Simulation summary

When In3Ga2As5 in C2, monoclinic is calculated with PBEsol+D3(BJ) (remark: doubtful: it includes the strain energy of another functional's geometry), the enthalpy of formation is -0.17 eV atom⁻¹.
We ran r²SCAN on LaFeNiAs2 in I-4m2, tetragonal and found that its enthalpy of formation is -0.81 eV atom⁻¹.
We ran HSE06 on In3GaAs3Bi in R3m, rhombohedral (remark: doubtful: it includes the strain energy of another functional's geometry) and found that its enthalpy of formation is -0.29 eV atom⁻¹.
When Ba3NAs in P63/mmc, hexagonal is calculated with rev-vdW-DF2, the enthalpy of formation is -0.91 eV atom⁻¹.